Calculated properties

formula; space group; method; result
Cs2NaCu2Cl6; C2/m, monoclinic; r2SCAN+rVV10; "energy above hull 38 meV/atom; cohesive energy 3.29 eV/atom; states at Fermi level 0.57 per eV per atom; unenhanced Sommerfeld coefficient 14.7 mJ/(mol K²); density 3.39 g/cm³"
Cr2Ni9Sn; P4/mmm; r²SCAN; "energy above hull 30 meV/atom; cohesive energy 4.36 eV/atom; states at Fermi level 0.97 per eV per atom; unenhanced Sommerfeld coefficient 27.5 mJ/(mol K²); density 9.03 g/cm³; formation energy with spin-orbit coupling -0.015 eV/atom"
Hf2Pd2Cu2InAl; P-4m2; r²SCAN; "energy above hull 15 meV/atom; cohesive energy 4.88 eV/atom; states at Fermi level 0.36 per eV per atom; unenhanced Sommerfeld coefficient 6.80 mJ/(mol K²); density 10.76 g/cm³; formation energy with spin-orbit coupling -0.543 eV/atom"
ZrIr4Zn2Ge; P4/mmm, tetragonal; r²SCAN; "energy above hull 39 meV/atom; cohesive energy 5.66 eV/atom; states at Fermi level 0.24 per eV per atom; unenhanced Sommerfeld coefficient 4.48 mJ/(mol K²); density 15.06 g/cm³; formation energy with spin-orbit coupling -0.505 eV/atom"
Mg2Pd3Si; Cmmm, orthorhombic; r²SCAN; "energy above hull 35 meV/atom; cohesive energy 4.06 eV/atom; states at Fermi level 0.34 per eV per atom; unenhanced Sommerfeld coefficient 4.86 mJ/(mol K²); density 7.29 g/cm³"
CrPdAu2; P4/mmm; r²SCAN; "energy above hull 0.0 meV/atom; cohesive energy 3.76 eV/atom; states at Fermi level 0.39 per eV per atom; unenhanced Sommerfeld coefficient 3.72 mJ/(mol K²); density 14.06 g/cm³; formation energy with spin-orbit coupling -0.163 eV/atom"
ZrNb2As; Cmcm, orthorhombic; r²SCAN; "energy above hull 82 meV/atom; cohesive energy 6.02 eV/atom; states at Fermi level 0.44 per eV per atom; unenhanced Sommerfeld coefficient 4.12 mJ/(mol K²); density 7.84 g/cm³"
Sc8OsAg2; C2/m, monoclinic; r²SCAN; "energy above hull 0.0 meV/atom; cohesive energy 4.44 eV/atom; states at Fermi level 0.30 per eV per atom; unenhanced Sommerfeld coefficient 7.7 mJ/(mol K²); density 5.38 g/cm³; formation energy with spin-orbit coupling -0.251 eV/atom"
BaZrAs; P4/nmm, tetragonal; r2SCAN+rVV10; "energy above hull 117 meV/atom; cohesive energy 4.77 eV/atom; states at Fermi level 0.42 per eV per atom; unenhanced Sommerfeld coefficient 2.97 mJ/(mol K²); density 5.16 g/cm³"
La2PdZnAs2O2; P-4m2; r²SCAN; "energy above hull 47 meV/atom; cohesive energy 5.14 eV/atom; states at Fermi level 0.50 per eV per atom; unenhanced Sommerfeld coefficient 9.44 mJ/(mol K²); density 6.97 g/cm³"
ZnMnSnSe4; Imma, orthorhombic; r²SCAN; "energy above hull 46 meV/atom; cohesive energy 3.23 eV/atom; states at Fermi level 0.14 per eV per atom; unenhanced Sommerfeld coefficient 2.38 mJ/(mol K²); density 5.54 g/cm³; formation energy with spin-orbit coupling -0.646 eV/atom"
SrZnGe3; I4mm, tetragonal; r²SCAN; "energy above hull 92 meV/atom; cohesive energy 3.27 eV/atom; states at Fermi level 0.31 per eV per atom; unenhanced Sommerfeld coefficient 3.60 mJ/(mol K²); density 5.75 g/cm³"
ScIrGa5; P4/mmm; r²SCAN; "energy above hull 0.0 meV/atom; cohesive energy 4.17 eV/atom; states at Fermi level 0.29 per eV per atom; unenhanced Sommerfeld coefficient 4.83 mJ/(mol K²); density 8.18 g/cm³; formation energy with spin-orbit coupling -0.548 eV/atom"
AcPa9O20; P-1; r²SCAN; "energy above hull 0.0 meV/atom; cohesive energy 7.78 eV/atom; states at Fermi level 0.18 per eV per atom; unenhanced Sommerfeld coefficient 12.9 mJ/(mol K²); density 10.4 g/cm³; formation energy with spin-orbit coupling -3.865 eV/atom"
Ta4MnGe; P4/mcc; r²SCAN; "energy above hull 83 meV/atom; cohesive energy 6.67 eV/atom; states at Fermi level 0.67 per eV per atom; unenhanced Sommerfeld coefficient 9.54 mJ/(mol K²); density 14.19 g/cm³; formation energy with spin-orbit coupling -0.189 eV/atom"
LaCo2Ni; R3m, rhombohedral; r²SCAN; "energy above hull 62 meV/atom; cohesive energy 4.58 eV/atom; states at Fermi level 1.12 per eV per atom; unenhanced Sommerfeld coefficient 10.56 mJ/(mol K²); density 7.43 g/cm³"